SrGa<sub>12</sub>O<sub>19</sub> (P6<sub>3</sub>mc) | r2SCAN | energy above the hull (EAH) 0.0 meV/atom | E<sub>coh</sub> 4.98 eV/atom | ρ 6.14 g/cm3
MgIrGa (I4mm) | r2SCAN | cell volume per atom 15.1 A^3/atom
LaIrTe (Pnma) | r2SCAN | magnetic moment 0.00 μB/atom
Pd<sub>2</sub>ZrIn (P6<sub>3</sub>/mmc) | r2SCAN | free-carrier plasma energy without interband screening 4.57 eV | minimum unscreened ħω_p over polarizations 4.01 eV | lowest plasmon frequency 12.30 eV | solar absorptance α<sub>s</sub> (opaque) 48 % | light transmittance τ<sub>v</sub> of a 10 nm layer 22 % | hyperbolic window width 0.00 eV